{"compound": "Nb2MnB6", "space_group": "P6/mmm", "method": "r2SCAN", "theoretical band gap [eV]": 0.00}
{"compound": "BaSrNI", "space_group": "R-3m", "method": "HSE06", "theoretical band gap [eV]": 1.96}
{"compound": "YBi2Te", "space_group": "P4/nmm", "method": "r2SCAN+rVV10", "theoretical band gap [eV]": 0.00}
{"compound": "Ti4NbTc", "space_group": "C2/m", "method": "PBEsol", "theoretical band gap [eV]": 0.00}
{"compound": "Cd2MgS3", "space_group": "I-4m2", "method": "HSE06@PBE", "theoretical band gap [eV]": 2.69}
{"compound": "KBe2CN3", "space_group": "Cmcm", "method": "r2SCAN+rVV10", "theoretical band gap [eV]": 1.88}
{"compound": "Na3HoCl6", "space_group": "R-3", "system": "NM calculation", "method": "r2SCAN", "remark": "4f levels left out", "theoretical band gap [eV]": 6.06}
{"compound": "CsBiCl6", "space_group": "R-3m", "method": "r2SCAN+rVV10", "theoretical band gap [eV]": 0.43}
{"compound": "Ba2NdBiO6", "space_group": "C2/m", "method": "r2SCANh", "remark": "4f levels left out", "theoretical band gap [eV]": 3.50}
{"compound": "cubic CsSrCl3", "space_group": "Pm-3m", "method": "r2SCAN+rVV10", "theoretical band gap [eV]": 5.71}
{"compound": "SrZnSbF", "space_group": "P4/nmm", "system": "constrained to the SrZnAsF lattice", "method": "PBE", "remark": "doubtful: so small a gap may close between the k-points", "theoretical band gap [eV]": 0.07}
{"compound": "CaNi2Zn3", "space_group": "P6/mmm", "method": "r2SCAN", "theoretical band gap [eV]": 0.00}
{"compound": "gray As", "space_group": "R-3m", "system": "sheet, 4 layers", "observed": "bulk As (amorphous): band gap = 1.18 eV (300 K)", "method": "PBEsol+D3(BJ)", "theoretical band gap [eV]": 0.00}
{"compound": "trigonal Te", "space_group": "P3121", "observed": "band gap = 0.33 eV (298 K)", "method": "LDA", "theoretical band gap [eV]": 0.00}
{"compound": "AlBP2", "space_group": "P3m1", "system": "+2% biaxial strain parallel to (0001), zero out-of-plane strain", "method": "HSE06@PBE", "theoretical band gap [eV]": 1.45}
{"compound": "PbMgB2O5", "space_group": "P-1", "method": "an optimally tuned hybrid with spin-orbit coupling", "theoretical band gap [eV]": 4.58}